Simulation summary

- HfTiO4 (I41/a): DFT-r2SCAN phonon frequency ω of the mode with the highest Raman intensity 786 cm⁻¹, percentage share of the strongest Raman line in the spectrum's area 23, Raman efficiency of the strongest peak 350 ×10⁻⁹ per cm per sr, Raman efficiency (total) 1500 ×10⁻⁹ per cm per sr, average electronic contribution to the dielectric constant 5.32
- BeSnN2 (Pna21): DFT-r2SCAN phonon frequency ω of the mode with the highest Raman intensity 590 cm⁻¹, percentage share of the strongest Raman line in the spectrum's area 50, Raman efficiency of the strongest peak 1800 ×10⁻⁹ per cm per sr, Raman efficiency (total) 3600 ×10⁻⁹ per cm per sr, average electronic contribution to the dielectric constant 6.05
- La2TeO6 (P212121): DFT-r2SCAN phonon frequency ω of the mode with the highest Raman intensity 703 cm⁻¹, percentage share of the strongest Raman line in the spectrum's area 34, Raman efficiency of the strongest peak 220 ×10⁻⁹ per cm per sr, Raman efficiency (total) 650 ×10⁻⁹ per cm per sr, average electronic contribution to the dielectric constant 3.85
- Cu2GaBS4 (I-4): DFT-r2SCAN phonon frequency ω of the mode with the highest Raman intensity 338 cm⁻¹, percentage share of the strongest Raman line in the spectrum's area 38, Raman efficiency of the strongest peak 1800 ×10⁻⁹ per cm per sr, Raman efficiency (total) 4700 ×10⁻⁹ per cm per sr, average electronic contribution to the dielectric constant 7.51
- CaZn(AsO4)(OH) (P212121): DFT-r2SCAN phonon frequency ω of the mode with the highest Raman intensity 816 cm⁻¹, percentage share of the strongest Raman line in the spectrum's area 32, Raman efficiency of the strongest peak 170 ×10⁻⁹ per cm per sr, Raman efficiency (total) 540 ×10⁻⁹ per cm per sr, average electronic contribution to the dielectric constant 3.25
- RuSbS (P21/c): DFT-r2SCAN phonon frequency ω of the mode with the highest Raman intensity 299 cm⁻¹, percentage share of the strongest Raman line in the spectrum's area 25, Raman efficiency of the strongest peak 8800 ×10⁻⁹ per cm per sr, Raman efficiency (total) 35000 ×10⁻⁹ per cm per sr, average electronic contribution to the dielectric constant 18.29
- Ag3PSe4 (Pmn21): DFT-r2SCAN phonon frequency ω of the mode with the highest Raman intensity 218 cm⁻¹, percentage share of the strongest Raman line in the spectrum's area 47, Raman efficiency of the strongest peak 13000 ×10⁻⁹ per cm per sr, Raman efficiency (total) 27000 ×10⁻⁹ per cm per sr, average electronic contribution to the dielectric constant 8.22
- Bi2TiO5 (Cmc21): DFT-r2SCAN phonon frequency ω of the mode with the highest Raman intensity 796 cm⁻¹, percentage share of the strongest Raman line in the spectrum's area 13, Raman efficiency of the strongest peak 200 ×10⁻⁹ per cm per sr, Raman efficiency (total) 1500 ×10⁻⁹ per cm per sr, average electronic contribution to the dielectric constant 5.09
- Ba3Sc2TeO9 (P63mc): DFT-r2SCAN phonon frequency ω of the mode with the highest Raman intensity 698 cm⁻¹, percentage share of the strongest Raman line in the spectrum's area 25, Raman efficiency of the strongest peak 81 ×10⁻⁹ per cm per sr, Raman efficiency (total) 320 ×10⁻⁹ per cm per sr, average electronic contribution to the dielectric constant 3.97
- Cs2LiPO4 (Cmc21): DFT-r2SCAN phonon frequency ω of the mode with the highest Raman intensity 917 cm⁻¹, percentage share of the strongest Raman line in the spectrum's area 34, Raman efficiency of the strongest peak 31 ×10⁻⁹ per cm per sr, Raman efficiency (total) 91 ×10⁻⁹ per cm per sr, average electronic contribution to the dielectric constant 2.65
- Zn3WN4 (I-42m): DFT-r2SCAN phonon frequency ω of the mode with the highest Raman intensity 888 cm⁻¹, percentage share of the strongest Raman line in the spectrum's area 79, Raman efficiency of the strongest peak 1600 ×10⁻⁹ per cm per sr, Raman efficiency (total) 2000 ×10⁻⁹ per cm per sr, average electronic contribution to the dielectric constant 6.46
- Pb5Zr3Ti2O15 (Cm): DFT-r2SCAN phonon frequency ω of the mode with the highest Raman intensity 550 cm⁻¹, percentage share of the strongest Raman line in the spectrum's area 9, Raman efficiency of the strongest peak 210 ×10⁻⁹ per cm per sr, Raman efficiency (total) 2300 ×10⁻⁹ per cm per sr, average electronic contribution to the dielectric constant 5.87